When holes in Cd5ZnO6 in C2/m is calculated with HSE06 + spin-orbit coupling, the maximum PF/τ at 300 K is 65 ×10¹⁰ W/(m K² s), the maximum PF/τ at 600 K is 110 ×10¹⁰ W/(m K² s) and the maximum PF/τ at 900 K is 140 ×10¹⁰ W/(m K² s).

We ran HSE06 + spin-orbit coupling on holes in Mg2Sn2As3P in C2 and found that its maximum PF/τ at 300 K is 8.9 ×10¹⁰ W/(m K² s), its maximum PF/τ at 600 K is 31 ×10¹⁰ W/(m K² s) and its maximum PF/τ at 900 K is 55 ×10¹⁰ W/(m K² s).

We ran HSE06 + spin-orbit coupling on conduction electrons in stannite CZSiS and found that its maximum PF/τ at 300 K is 6.1 ×10¹⁰ W/(m K² s), its maximum PF/τ at 600 K is 28 ×10¹⁰ W/(m K² s) and its maximum PF/τ at 900 K is 65 ×10¹⁰ W/(m K² s).

When holes in the valence band of La2ZnSnS5 in Cmc21 is calculated with HSE06 + spin-orbit coupling, the maximum PF/τ at 300 K is 7.7 ×10¹⁰ W/(m K² s), the maximum PF/τ at 600 K is 21 ×10¹⁰ W/(m K² s) and the maximum PF/τ at 900 K is 29 ×10¹⁰ W/(m K² s).

When holes in the valence band of RbAu(SeO4)2 in C2/m is calculated with HSE06 + spin-orbit coupling (remark: The holes are so heavy that they may hop rather than move in bands, which the calculation assumes), the maximum PF/τ at 300 K is 13 ×10¹⁰ W/(m K² s), the maximum PF/τ at 600 K is 14 ×10¹⁰ W/(m K² s) and the maximum PF/τ at 900 K is 14 ×10¹⁰ W/(m K² s).

We ran HSE06 + spin-orbit coupling on conduction electrons in tantalum oxide nitride in C2/m and found that its maximum PF/τ at 300 K is 12 ×10¹⁰ W/(m K² s), its maximum PF/τ at 600 K is 31 ×10¹⁰ W/(m K² s) and its maximum PF/τ at 900 K is 47 ×10¹⁰ W/(m K² s).

When conduction electrons in SrBiO2(NO3) in Cm is calculated with HSE06 + spin-orbit coupling, the maximum PF/τ at 300 K is 5.8 ×10¹⁰ W/(m K² s), the maximum PF/τ at 600 K is 11 ×10¹⁰ W/(m K² s) and the maximum PF/τ at 900 K is 11 ×10¹⁰ W/(m K² s).

When conduction electrons in In3GaN4 in Cm is calculated with r2SCAN + spin-orbit coupling (remark: The undoped crystal's own electrons and holes change the coefficient by 10 μV/K or more up to 10¹⁸ per cm³ at 600 K and up to 10¹⁸ at 900 K, and the second set's often at heavier doping and lower temperature too. Those values hang on the gap, and on giving electrons and holes the same relaxation time. r2SCAN usually makes a gap too narrow. HSE06 gives these bands a gap of 1.02 eV), the maximum PF/τ at 300 K is 0.83 ×10¹⁰ W/(m K² s), the maximum PF/τ at 600 K is 2.4 ×10¹⁰ W/(m K² s) and the maximum PF/τ at 900 K is 4.6 ×10¹⁰ W/(m K² s).

We ran r2SCAN + spin-orbit coupling on conduction electrons in Ba2MgO3 in C2/c and found that its maximum PF/τ at 300 K is 11 ×10¹⁰ W/(m K² s), its maximum PF/τ at 600 K is 26 ×10¹⁰ W/(m K² s) and its maximum PF/τ at 900 K is 40 ×10¹⁰ W/(m K² s).

We ran r2SCAN + spin-orbit coupling on conduction electrons in PbSe3 in P21/m (remark: The undoped crystal's own electrons and holes change the coefficient by 10 μV/K or more up to 10¹⁸ per cm³ at 300 K, up to 10¹⁹ at 600 K and up to 10²⁰ at 900 K, and the second set's often at heavier doping and lower temperature too. Those values, of which some even have their sign reversed, hang on the gap, and on giving electrons and holes the same relaxation time. r2SCAN usually makes a gap too narrow. HSE06 gives these bands a gap of 0.39 eV) and found that its peak τ-scaled power factor σS²/τ at 300 K under the constraint abs(S) ≥ 100 μV K⁻¹ is 5.3 ×10¹⁰ W/(m K² s) and its peak τ-scaled power factor σS²/τ at 600 K under the constraint abs(S) ≥ 100 μV K⁻¹ is 20 ×10¹⁰ W/(m K² s).

When conduction electrons in Ba5Sb2O2 in P4/mmm is calculated with r2SCAN + spin-orbit coupling (remark: The undoped crystal's own electrons and holes change the coefficient by 10 μV/K or more up to 10¹⁸ per cm³ at 600 K and up to 10¹⁹ at 900 K, and the second set's often at heavier doping and lower temperature too. Those values hang on the gap, and on giving electrons and holes the same relaxation time. r2SCAN usually makes a gap too narrow. HSE06 gives these bands a gap of 0.68 eV), the maximum PF/τ at 300 K is 2.4 ×10¹⁰ W/(m K² s), the maximum PF/τ at 600 K is 6.6 ×10¹⁰ W/(m K² s) and the maximum PF/τ at 900 K is 12 ×10¹⁰ W/(m K² s).

When holes in the valence band of Ba3Y2O6 in I4/mmm is calculated with r2SCAN + spin-orbit coupling, the maximum PF/τ at 300 K is 8.2 ×10¹⁰ W/(m K² s), the maximum PF/τ at 600 K is 27 ×10¹⁰ W/(m K² s) and the maximum PF/τ at 900 K is 40 ×10¹⁰ W/(m K² s).

We ran HSE06 + spin-orbit coupling on conduction electrons in palladous bromide in C2/c and found that its maximum PF/τ at 300 K is 10 ×10¹⁰ W/(m K² s), its maximum PF/τ at 600 K is 34 ×10¹⁰ W/(m K² s) and its maximum PF/τ at 900 K is 54 ×10¹⁰ W/(m K² s).

When conduction electrons in β-KBiSe2 is calculated with r2SCAN + spin-orbit coupling (remark: The undoped crystal's own electrons and holes change the coefficient by 10 μV/K or more up to 10¹⁸ per cm³ at 900 K, and the second set's often at heavier doping and lower temperature too. Those values hang on the gap, and on giving electrons and holes the same relaxation time. r2SCAN usually makes a gap too narrow. HSE06 gives these bands a gap of 1.17 eV), the maximum PF/τ at 300 K is 3.4 ×10¹⁰ W/(m K² s), the maximum PF/τ at 600 K is 9.5 ×10¹⁰ W/(m K² s) and the maximum PF/τ at 900 K is 15 ×10¹⁰ W/(m K² s).

When holes in the valence band of BaAg2GeS4 in I-42m is calculated with HSE06 + spin-orbit coupling, the maximum PF/τ at 300 K is 4.9 ×10¹⁰ W/(m K² s), the maximum PF/τ at 600 K is 14 ×10¹⁰ W/(m K² s) and the maximum PF/τ at 900 K is 24 ×10¹⁰ W/(m K² s).

We ran HSE06 + spin-orbit coupling on conduction electrons in Cu2Al2TeSe3 in C2 and found that its peak τ-scaled power factor σS²/τ at 600 K under the constraint abs(S) ≥ 100 μV K⁻¹ is 4.5 ×10¹⁰ W/(m K² s) and its peak τ-scaled power factor σS²/τ at 900 K under the constraint abs(S) ≥ 100 μV K⁻¹ is 8.8 ×10¹⁰ W/(m K² s).